Calculated properties

Q: What does r2SCAN give for orthorhombic thallium(I) pertechnetate?
A: The volume is 17.4 Å³/atom.

Q: What does optB88-vdW give for Cd4SSe2Te in P4mm?
A: The formation energy is -0.48 eV/atom.

Task: estimate the PBE+D3(BJ) result for a sheet of skippenite (Bi2Se2Te) in R-3m (1 layer).
Answer: cleavage energy 0.42 J/m2

Task: estimate the r2SCAN result for Na2TiGeO5 in P4/nmm.
Answer: net magnetic moment 0.00 μB/atom

Task: estimate the PBEsol result for β-cristobalite silicon(IV) oxide in I-42d.
Answer: lowest optical phonon at the zone centre (negative if imaginary) 132.6 cm⁻¹

Task: estimate the r2SCAN result for rhombohedral WPo3O9 in R-3.
Answer: electronic permittivity 6.20

Task: estimate the r2SCAN+rVV10 result for monoclinic MnCuP2S6 in C2.
Answer: exfoliation energy 16.7 meV/Å²

Task: estimate the HSE06 result for trigonal CrTlSe2 in P-3m1.
Answer: calculated band gap 0.09 eV